First-principles data

| formula | space group | case | method | result |
|---|---|---|---|---|
| KMg<sub>4</sub>Mn<sub>6</sub>O<sub>15</sub> | Im-3m | - | HSE06 | calculated E<sub>gap</sub> 0.00 eV |
| NpHCl<sub>5</sub> | C2/c | - | r2SCAN+rVV10 | n(Np 6d) per atom summed over filled states 2.1; n(Np 5f) per atom summed over filled states 3.9; occupied Np 5f band center relative to the valence band maximum -0.84 eV; n(H 1s) per atom summed over filled states 0.5; occupied H 1s band center relative to the valence band maximum -6.17 eV; n(Cl 3p) per atom summed over filled states 5.2 |
| CsGaH<sub>2</sub> | Cmcm | - | PET-OMAD-S (machine-learned potential) | ΔH<sub>f</sub> -0.25 eV atom⁻¹ |
| HgNbCl<sub>4</sub> | P4/mcc | - | r2SCAN+rVV10 | atomic volume 24.4 Å3/atom |
| Ca<sub>2</sub>OTe | P4/nmm | at a temperature of 600 K | r2SCAN | cutoff frequency for 50% of the phonon heat transport in 100 nm grains 72 cm^-1; cutoff frequency for 90% of the phonon heat transport in 100 nm grains 273 cm^-1 |
| W<sub>2</sub>OF<sub>8</sub> | P2/c | - | r2SCAN+U+rVV10 | energy above the convex hull 55 meV per atom; mass per unit volume 5.94 g/cm³ |
| YSiF<sub>7</sub> | P2<sub>1</sub> | - | r2SCAN shifted to the HSE06 gap | 589 nm refractive index along an indicatrix axis inclined at 33° to a 1.43; refractive index n along [010] at λ = 589 nm 1.43; refractive index n for 589 nm light polarised at 45° to the c axis 1.44 |
| LaYGeCl<sub>2</sub> | P3m1 | - | r2SCAN+rVV10 | atomic volume 28.1 Å3/atom |
| TlNiVBr6 | C2 | - | r2SCAN+U+rVV10 | electric field gradient (EFG) V<sub>zz</sub> at thallium nuclei -6.52 ×10²¹ V/m²; Tl quadrupolar asymmetry parameter η<sub>Q</sub> 0.19; electric field gradient (EFG) V<sub>zz</sub> at nickel nuclei 1.04 ×10²¹ V/m²; Ni quadrupolar asymmetry parameter η<sub>Q</sub> 0.31; size of the Ni NMR quadrupolar coupling C<sub>Q</sub> 4.07 MHz; highest Ni NQR frequency 2.07 MHz |
| Ca<sub>8</sub>Zn<sub>2</sub>Al | Immm | - | r2SCAN | N(E<sub>F</sub>) 0.69 per eV per atom |
| La2Au4GeSi3 | P-4m2 | - | r2SCAN | C11 155 GPa; C12 86.2 GPa; C13 94.8 GPa; C33 155 GPa; C44 50.5 GPa; C66 43.5 GPa |
| LaYGa<sub>2</sub>O<sub>6</sub> | Pmc2<sub>1</sub> | - | r2SCAN | C44 76.8 GPa; C55 122 GPa; C66 102 GPa |
| Na4Ru(NO2)6·H2O | C2/c | - | r2SCAN | energy above the convex hull 100 meV per atom; energy of cohesion 3.98 eV atom⁻¹; mass per unit volume 2.65 g/cm³ |
| IrAuIn<sub>4</sub> | P4/mmm | - | r2SCAN | resistivity × MFP, worst axis 11.9 ×10⁻¹⁶ Ω m² |
| (100) MgTi<sub>2</sub>Pt<sub>2</sub> surface | P4/mbm | 11.3 Å slab | optB88-vdW | work function 4.23 eV |
| VSnS3Se | Ima2 | -2% biaxial strain in the (001) plane | PBEsol | a-axis length 7.598 Å; length of lattice vector b 10.08 Å; c-axis length 6.595 Å; mass per unit volume 4.534 g/cm³; mean nearest-neighbor separation 2.392 Å; minimum first-shell distance around Se 2.516 Å |
| Sc5W2C7 | Cmmm | - | r2SCAN | shear modulus μ 111 GPa; elastic modulus (E) 276 GPa; lateral contraction ratio ν 0.25; mass per unit volume 6.39 g/cm³; bulk modulus under hydrostatic loading 183 GPa; universal anisotropy index A^U 0.53 |
| CuHg<sub>2</sub>InS<sub>4</sub> | Pmn2<sub>1</sub> | - | r2SCAN | mean force-constant self-term for Cu 60 N/m; mean force-constant self-term for Hg 65 N/m; mean force-constant self-term for In 146 N/m; mean force-constant self-term for S 123 N/m |
| Ca<sub>6</sub>Pt<sub>2</sub>Au | Immm | - | r2SCAN | n(Pt 5d) per atom summed over filled states 9.6; Pt 5d-band center vs. E<sub>F</sub> (occupied states) -3.21 eV; n(Au 5d) per atom summed over filled states 9.9; Au 5d-band center vs. E<sub>F</sub> (occupied states) -5.13 eV |
| B8SbAs7 | F-43m | - | HSE06 | calculated E<sub>gap</sub> 1.67 eV |
| ZrTaAg | P4/nmm | - | r2SCAN | ε<sub>1</sub> at 633 nm 5.7; ε<sub>2</sub> at 633 nm 23 |
| Zr3WN6 | Cmc21 | - | r2SCAN | Pugh's ratio B/G 2.32; longitudinal sound velocity v<sub>L</sub> 6.42 km/s; shear sound velocity 3.36 km/s; Debye-averaged speed of sound 3.76 km/s; characteristic Debye temperature Θ 482 K; minimum lattice thermal conductivity κ<sub>min</sub> 1.4 W m⁻¹ K⁻¹ |
| FrMg<sub>4</sub>Sb<sub>3</sub> | P4/mmm | - | r2SCAN+rVV10 | in-plane (ab) electron effective mass 0.32 m₀; electron effective mass along the c axis 0.40 m₀ |
| stetindite (CeSiO<sub>4</sub>) | - | - | r2SCAN | in-plane (ab) electron effective mass 38 m₀; electron effective mass along the c axis 33 m₀ |